Computed values

| Formula | Symmetry | System | Theory | Remark | Result | measured |
|---|---|---|---|---|---|---|
| Cu₂Sr₃Si₃ | #38 | - | DFT-r2SCAN | - | K_0 37 GPa | - |
| Ru2GaAs | P4/mmm | - | DFT-r2SCAN | - | DOS(E_F) 0.23 per eV per atom | - |
| K₂PbNiN₆O₁₂ (110) surface | #202 | terminated by O over 2 O, 2 N, O and 2 O, from the bulk band edges | r2SCAN+U | - | CBM depth below vacuum 4.93 eV | - |
| ZnCuPt₂La | #119 | - | DFT-r2SCAN | - | unscreened free-carrier plasma energy ħω_p 4.42 eV; smallest principal Drude plasma energy ħω_p 3.80 eV; lowest plasmon frequency 10.80 eV; localized surface plasmon resonance quality factor −ε_1/ε_2 at 633 nm 0.02; solar absorptance of an opaque sample 42 %; daylight transmission at 10 nm thickness 31 % | - |
| baddeleyite-type TiO2 | P21/c | interstitial O | DD-RSH-CAM | - | (2+/+) thermodynamic transition level above the valence band edge 1.23 eV; (2+/+) thermodynamic transition level below the conduction band edge 3.23 eV; (+/0) thermodynamic transition level above the valence band edge 1.66 eV; (+/0) thermodynamic transition level below the conduction band edge 2.81 eV; (0/2-) thermodynamic transition level above the valence band edge 2.72 eV; (0/2-) thermodynamic transition level below the conduction band edge 1.75 eV | - |
| Zn₂AcCa | #225 | - | DFT-r2SCAN | - | Ca 3d PDOS at E_F (states/eV/Ca atom) 0.36; Ac 6d PDOS at E_F (states/eV/Ac atom) 1.00; Ac 5f PDOS at E_F (states/eV/Ac atom) 0.29; Zn 3d PDOS at E_F (states/eV/Zn atom) 0.008 | - |
| Zn₈IrNi₂ | #12 | - | DFT-r2SCAN | - | unscreened free-carrier plasma energy ħω_p 5.05 eV; smallest principal Drude plasma energy ħω_p 4.55 eV; lowest plasmon frequency 14.56 eV; localized surface plasmon resonance quality factor −ε_1/ε_2 at 633 nm 0.15; solar absorptance of an opaque sample 38 %; daylight transmission at 10 nm thickness 27 % | - |
| Sc2Mo3O12 | Pbcn | (010) surface, ending in 4 O over Mo and 2 Mo, from the bulk band edges | DFT-r2SCAN | - | valence band maximum below the vacuum level 9.81 eV | - |
| GaPd₆La₂ | #166 | - | DFT-r2SCAN | - | mean interband ε″ (800–2500 nm) 21 | - |
| alpha-Bi₂O₃ | #14 | - | MS2 | - | calculated minimum vertical gap between the valence and conduction bands 2.54 eV | Bi2O3 (β, tetragonal, P-421c): band gap = 2.58 eV |
| GaSbSSe₃ | #1 | - | DFT-r2SCAN | without LO-TO splitting | highest phonon wavenumber at q = 0 (without LO–TO splitting) 348 cm-1 | - |
| Nb₂SrKO₆F | #71 | Hf at the Nb position (Hf_Nb), 1 in 8 | HISS | - | calculated widest gap in the density of states around E_F 3.031 eV; calculated occupied-unoccupied gap 1.006 eV; largest local spin magnetic moment μ_spin 0.796 μ_B | - |
| NiCo₅ | #38 | - | DFT-r2SCAN | - | plasma frequency 6.65 eV; RMS Fermi velocity 4.90 ×10⁵ m/s; ρ·λ 7.52 ×10⁻¹⁶ Ω m²; ω_p,min 6.29 eV; plasma frequency along the direction where it is highest 7.16 eV; figure of merit ρλ along the optimal transport axis 6.57 ×10⁻¹⁶ Ω m² | - |
| PtK₂C₂ | #164 | - | DFT-r2SCAN | - | calculated minimum vertical gap between the valence and conduction bands 1.11 eV; calculated SOC-corrected band gap 0.75 eV | - |
| Zr₅Si₄ | #193 | - | DFT-r2SCAN | - | shear modulus 92.4 GPa; Young modulus 226 GPa; Poisson's ratio ν 0.22; mass density 5.71 g/cm3; bulk modulus −V(∂P/∂V) 135 GPa; Ranganathan–Ostoja-Starzewski anisotropy index 0.02 | Zr5Si4 (P41212): density = 5.682 g/cm³ (X-ray) |
| Ag2Se | Cmcm | - | DFT-r2SCAN | - | ⟨q_Bader⟩(Ag) 0.28 e; ⟨q_Bader⟩(Se) -0.55 e | - |
| ScTiTa2O8 | P2 | - | SevenNet-l3i5 (machine-learned potential) | without LO-TO splitting | highest phonon wavenumber at q = 0 (without LO–TO splitting) 729 cm-1 | - |
| ordered MgS₀.₂Te₀.₈ | #160 | - | DFT-HSE06 | - | mass density 3.517 g/cm3; nearest-neighbor distance averaged over all atoms 2.686 angstrom; cell parameter a 4.451 angstrom; cell length c 54.81 angstrom; mean Mg-site bond distance (CN = 4) 2.734 angstrom | - |
| TiAuS₂ | #166 | - | DFT-r2SCAN | - | CIE L* 65; color coordinate a* -5; CIE 1976 b* coordinate 11; chroma in the CIE L*a*b* colour space 12 | - |
| BiO₄N | #39 | - | DFT-HSE06 | - | calculated minimum vertical gap between the valence and conduction bands 4.41 eV | - |
| HfTiAs | P4/nmm | - | DFT-r2SCAN | - | reflectance at 450 nm 50 %; reflectance at 550 nm 48 %; reflectance at 633 nm 53 %; reflectance at 650 nm 54 % | - |
| HfSeS/zirconium disulfide bilayer | - | - | HSE06 with r2SCAN's spin-orbit shift | - | calculated energy gap of ZrS₂ 1.98 eV; calculated energy gap of HfSeS 1.41 eV | - |
| LiPd₂Pt | #123 | - | DFT-HSE06 | - | formation energy from the elements -0.37 eV per atom | - |
| AlB₂P₂Sb | #156 | - | PBEsol on HSE06 bands+SOC | - | isotropic average of the electron mobility at T = 300 K 236.7 cm²/Vs; basal-plane electron mobility at 300 K 240.8 cm²/Vs; c-axis electron mobility μ_n (300 K) 228.6 cm²/Vs; hole mobility μ_h at 300 K (averaged over directions) 964.1 cm²/Vs; in-plane (ab) hole mobility at 300 K 1346 cm²/Vs; hole mobility along the c axis at 300 K 200.6 cm²/Vs | - |
| SnCaK₂Se₄ | #10 | - | DFT-HSE06 | - | volume per atom 28.8 Å^3/atom | - |
| rhombohedral AlLaO₃ | - | - | DFT-r2SCAN | - | temperature derivative of thermal pressure in the a direction at 300 K 4.2 MPa/K; ∂P_b/∂T at constant strain at 300 K 4.2 MPa/K; temperature derivative of thermal pressure in the c direction at 300 K 5.7 MPa/K | - |
| Mn₂BaSb₂ | #139 | - | r2SCAN+rVV10 | - | splitting between the top valence band and the next same-spin band 0.15 eV | - |
| Rb₂TeO₄ | #40 | - | r2SCAN shifted to the HSE06 gap | - | absorption threshold for vertical transitions at α = 1 μm⁻¹ 5.24 eV; calculated absorption edge offset above E_g 0.54 eV; absorption threshold for vertical transitions at α = 10 μm⁻¹ 5.49 eV; α_dir(589 nm) 0.00 per μm; ideal solar cell efficiency for a 0.5 μm thick absorber with direct absorption only 0.0 % | - |
| inverse Heusler GaMnFe₂ | - | - | DFT-r2SCAN | - | normalized volume derivative of the magnetic moment, (V/M)(dM/dV) 0.57; bulk modulus −V(∂P/∂V) 152 GPa | - |
| Fe₁₂BaO₁₉ | #194 | - | DFT-r2SCAN | - | formation energy from the elements -1.79 eV per atom | - |
| SnTa3S8 | P63mc | - | DFT-r2SCAN | - | Sn 5s PDOS at E_F (states/eV/Sn atom) 0.12; Sn 5p PDOS at E_F (states/eV/Sn atom) 0.090; Ta 5d PDOS at E_F (states/eV/Ta atom) 0.90; S 3p PDOS at E_F (states/eV/S atom) 0.13 | - |
| AlMg₂AgS₄ | #31 | - | HSE06+D3 | - | calculated energy gap 3.94 eV | - |